Computed values

DFT (r2SCAN) predicts that the Hf32N32O15(111) surface in P1 has a surface energy of 1.50 J m-2.
DFT (r2SCAN) gives GaNi6Y2 in C2/m an electronic DOS at the Fermi energy of 0.53 per eV per atom.
r²SCAN+rVV10 with HSE06 band edges gives K2Se(111) (Fm-3m)/CaMg2N2(0001) (P-3m1) an E_v(film) - E_v(substrate) of -1.23 eV and an E_c(film) - E_c(substrate) of -1.58 eV.
r²SCAN shifted to the HSE06 gap predicts that Li3GaF6 (trilithium hexafluorogallate) in Pna21 has a direct absorption edge (α = 1 μm⁻¹) of 9.43 eV, a computed absorption onset relative to the band gap of 0.13 eV, a direct absorption edge (α = 10 μm⁻¹) of 9.81 eV, an α at 589 nm (direct transitions only) of 0.00 per μm and an ideal solar cell efficiency η (thickness L = 0.5 μm, direct absorption) of 0.0 %.
hybrid DFT (HSE06) gives CrMgO4V in Imma a computed band gap E_g of 2.67 eV.
r²SCAN with HSE06 band edges predicts that S on Zn's site in Mg2ZnS3 in Cc has a 300 K emission peak width (FWHM) for capture of a VBM hole by the -1 charge state of 0.58 eV.
r²SCAN+U gives Sr2PuO5 in C2/c an energy above the ground-state hull of 0.0 meV per atom and a ρ of 6.48 g/cc.
r²SCAN+rVV10 gives GaLa5Te4 in I4/m a mean ε2 over 800–2500 nm (interband only, no Drude term) of 12.
r²SCAN+SOC predicts that holes in K3Nb3O6(BO3)2 in P31m (remark: The holes are so heavy that they may hop rather than move in bands, which the calculation assumes) has a 900 K Seebeck coefficient when doped to 1e+18 carriers per cubic centimeter of 922 μV K⁻¹, a 900 K Seebeck coefficient when doped to 1e+19 carriers per cubic centimeter of 724 μV K⁻¹, a 900 K Seebeck coefficient when doped to 1e+20 carriers per cubic centimeter of 526 μV K⁻¹ and a 900 K Seebeck coefficient when doped to 1e+21 carriers per cubic centimeter of 328 μV K⁻¹.
DFT (r2SCAN) predicts that Cu2Er2Pb in P4/mbm has a ρ of 10.70 g/cc, a decomposition energy ΔE_d (compound minus competing phases) of 34 meV per atom and a total density of states (TDOS) at E_F of 0.46 per eV per atom.
DFT (r2SCAN) predicts that AgGa2Mg4 in Cmmm has an average Mg Bader charge of 1.48 e, an average Ag Bader charge of -1.91 e and an average Ga Bader charge of -2.00 e.
DFT (r2SCAN) gives P_O in melt-quenched amorphous tin-oxygen (33.3 at.% Sn and 66.7 at.% O) (averaged over sites) (remark: the same calculation in HSE06 failed its lab check; a learned potential made the glass) a (+1/-1) defect level above the top of the valence band of 2.31 eV.